Simulation summary

Zn3Hf3N (Fd-3m) | AM05 | density of states within about 0.4 eV of the Fermi level 0.592 states/eV per atom
Ga2Al2N3As (Cm) | DFT (r2SCAN) | energy of formation -0.6 eV per atom
Ni2Ta9Se6 (P-62m) | DFT (r2SCAN) | states at Fermi level with spin-orbit coupling 0.40 per eV per atom
TiCo2Al3 (P4/mmm) | hybrid DFT (HSE06) (remark: doubtful: it includes the strain energy of another functional's geometry) | energy of formation -0.4 eV per atom
CsCl-type AgLi | DFT (r2SCAN) (remark: without LO-TO splitting) | top optical phonon 323 cm⁻¹
LuW on amorphous Al2O3 | r²SCAN with HSE06 band edges (remark: a learned potential made the glass; doubtful) | hole barrier 4.936 eV
VCrS3 (R-3) | DFT (r2SCAN) | Curie Weiss temperature 129 K
Hf4Cu2S (C2/m) | DFT (r2SCAN) | interband ε2 (0.5 eV) 60 | interband ε2 (0.75 eV) 44 | interband ε2 (1 eV) 34 | interband ε2 (1.25 eV) 29 | interband ε2 (1.5 eV) 22 | interband ε2 (2 eV) 16
Ga2RhLaSi (Imm2) | DFT (r2SCAN) | states at the Fermi level per eV per atom of its element (La 5d) 0.63 | states at the Fermi level per eV per atom of its element (La 4f) 0.071 | states at the Fermi level per eV per atom of its element (Rh 4d) 0.58 | states at the Fermi level per eV per atom of its element (Ga 4s) 0.028 | states at the Fermi level per eV per atom of its element (Ga 4p) 0.21 | states at the Fermi level per eV per atom of its element (Si 3p) 0.23
Bi2Pd4Ba3 (C2/m) | r²SCAN+rVV10 | plasma frequency 2.78 eV | rms Fermi velocity 6.21 ×10⁵ m/s | resistivity times mean free path 40.2 ×10⁻¹⁶ Ω m² | lowest plasma frequency 0.47 eV | highest plasma frequency 4.12 eV | resistivity times mean free path along best axis 19.2 ×10⁻¹⁶ Ω m²
TaMo2VS8 (Pmm2), +1.5% shear strain between [010] and [100] | r²SCAN+D3(BJ) | calculated band gap 0.0 eV
Bi2Ir (P21/c), conduction-band electrons | r²SCAN + spin-orbit coupling (remark: The undoped crystal's own electrons and holes change the coefficient by 10 μV/K or more up to 10¹⁹ per cm³ at 300 K, up to 10²⁰ at 600 K and up to 10²⁰ at 900 K, and the second set's often at heavier doping and lower temperature too. Those values, of which some even have their sign reversed, hang on the overlap, and on giving electrons and holes the same relaxation time. HSE06 gives these bands a gap of 0.07 eV) | highest power factor over relaxation time (with a coefficient of at least 100 microvolt per K, 600 K) 35 ×10¹⁰ W/(m K² s)
ordered Mg0.25Cd0.75O (P-43m), substitutional N on the O site | hybrid DFT (HSE06) (remark: further charges may be stable) | transition level above valence band (0/-1) 1.82 eV | transition level below conduction band (0/-1) 0.01 eV
amorphous La88Si12 oxide | r²SCAN+rVV10 (remark: a learned potential made the glass; this method failed its lab check; its conductivities tend to be low) | Allen-Feldman thermal conductivity (600 K) 0.768 W/(m K)
Ti3NbN4 (Pm-3m) | r²SCAN+DMFT at 600 K with no U on the anions | weight of the conductivity under 0.5 eV by DMFT, as a share of the bands' 90 % | daylight transmittance of a metal's 10 nm film by DMFT 61 % | solar absorptance of a flat surface by DMFT 20.3 % | absorption coefficient at 5000 nm by DMFT 78.0 per μm | reflectance at 5000 nm by DMFT 97 % | paramagnet's gap in DMFT's optics 0.0 eV
BaThP2 (R-3m) | hybrid DFT (HSE06) | calculated band gap 0.8 eV
Ga2In5Sb3As4 (R3m) | vdW-DF3-opt2 (remark: doubtful: it includes the strain energy of another functional's geometry) | energy of formation -0.1 eV per atom
Zn3MgS2Se2 (R3m), +1% uniaxial strain along [0001] | DFT-LDA | volume 21 Å³ per atom
CaAtBr (C2/m) | r²SCAN shifted to the HSE06 gap + spin-orbit coupling | refractive index at 589 nm (along a) 2.01 | refractive index at 589 nm (perpendicular to the ab plane) 2.03 | refractive index at 589 nm (along b) 2.05
LuS2H (Cmc21) | r²SCAN+rVV10 | electron mass within layers 0.66 m_e | electron density of states mass 1.2 m_e | effective density of conduction states at 300 K 3.4e+19 per cm³ | distance to the next conduction band 0.35 eV | hole mass 0.69 m_e | hole mass within layers 0.49 m_e
Al2MgO4 spinel | DFT-LDA | energy of formation -3.3 eV per atom [measured: formation enthalpy = -549.5 kcal/mol (spinel, 298.15 K, activity-corrected Al-Mg melt equilibrium)]
Sn3InRh4Ca2 (P-4m2) | DFT (r2SCAN) | quadrupole coupling size (In) 34.1 MHz | highest NQR line (In) 5.68 MHz
Zn3PtSr2 (Fmmm) | DFT (r2SCAN) | unscreened plasma energy of free electrons 4.72 eV | least unscreened plasma energy over polarisations 3.37 eV | lowest plasmon 6.83 eV | plasmonic quality −ε1/ε2 at 633 nm 1.2 | sunlight absorbed by an opaque piece 32 % | daylight through a 10 nm film 48 %
RbEuS2O8 (C2/c), at 600 K | DFT (r2SCAN) | lattice thermal conductivity within one 100 nm grain (a) 0.44 W/(m K) | lattice thermal conductivity within one 100 nm grain (b) 0.93 W/(m K) | lattice thermal conductivity within one 100 nm grain (c) 0.87 W/(m K)